DFT results

## arsenopyrite-type RhP2 [P21/c], Ge on P's site, site 4e at 0.34 0.62 0.13, in the growth that favours it most
r2SCAN with HSE06 band edges results
formation energy with Fermi level in mid gap: 0.44 eV

## aluminium selenide [Imm2]
GGA-PBEsol results
remark: doubtful
mean electron mass: 0.35 m_e